First-principles data

[DFT-r2SCAN] trigonal ordered Ta1.5Nb0.5GaB (space group P3m1): number of electrons in occupied 5d states per Ta atom = 3.9, band center ε_5d − E_F of occupied Ta states = -2.81 eV, number of electrons in occupied 4d states per Nb atom = 4.1, band center ε_4d − E_F of occupied Nb states = -2.61 eV, number of electrons in occupied 4s states per Ga atom = 1.2, band center ε_4s − E_F of occupied Ga states = -6.24 eV
[DFT-r2SCAN] trigonal CdAlIO6 (space group P-31c), absolute temperature 300 K: frequency at which the normalised accumulated lattice thermal conductivity for 100 nm crystallites reaches 50% = 90 cm^-1, frequency at which the normalised accumulated lattice thermal conductivity for 100 nm crystallites reaches 90% = 312 cm^-1